Calculated properties

At the r2SCAN meta-GGA level, HfNbSi2C4 (space group P3m1) shows a volume of 12.7 Å³/atom.
At the GGA-PBEsol level, HfIr<sub>2</sub>In (space group No. 139) shows a volume of 16.6 Å³/atom.
At the r²SCAN+U level, Ca2AgNi2(AsO4)3 (space group C2/c) shows a volume of 12.4 Å³/atom.
At the r2SCAN meta-GGA level, a random alloy of Mg0.65Zn0.35WO4 (space group P2/c) shows a volume of 10.9 Å³/atom.